Computed values

Sr2OCN2 (R-3m, no. 166) by a learned potential, harmonic, on a structure that the potential relaxed and DFT didn't => ω_upper/ω_lower of the lowest phonon gap (MLIP, 1 if none) 1.48, zero-point energy from a machine-learned potential 78.6 meV atom⁻¹, vibrational entropy at 298 K from a machine-learning potential 138.0 J/(mol K)
ZnAl3O5 (P21/c) by PET-MAD, harmonic, on a structure that the potential relaxed and DFT didn't => ω_upper/ω_lower of the lowest phonon gap (MLIP, 1 if none) 1, zero-point energy from a machine-learned potential 83.4 meV atom⁻¹, vibrational entropy at 298 K from a machine-learning potential 120.6 J/(mol K)
Hf15MnO32 (P1, no. 1) by a learned potential, harmonic, on a structure that the potential relaxed and DFT didn't => ω_upper/ω_lower of the lowest phonon gap (MLIP, 1 if none) 1, zero-point energy from a machine-learned potential 70.3 meV atom⁻¹, vibrational entropy at 298 K from a machine-learning potential 878 J/(mol K)
AlHg3CuO5 (P2_1, no. 4) by PET-OMat, harmonic, on a structure that the potential relaxed and DFT didn't => ω_upper/ω_lower of the lowest phonon gap (MLIP, 1 if none) 1, zero-point energy from a machine-learned potential 55.1 meV atom⁻¹, vibrational entropy at 298 K from a machine-learning potential 284 J/(mol K)